Simulation summary

[optB88-vdW] CrCo5 (space group P4/mmm) (remark: doubtful: it includes the strain energy of another functional's geometry): energy difference ΔE with respect to the Cmmm phase = 18.65 meV per atom